compound  symmetry  case  functional  result
PtCo2Te6  #162  (11-20) slab, slab thickness = 13.4 Å  GGA-PBEsol  surface energy 0.79 J/m2
Zn2Au  #63  -  r2SCAN meta-GGA  width of hyperbolic range 0.00 eV; mean interband ε2 from 800 to 2500 nm 29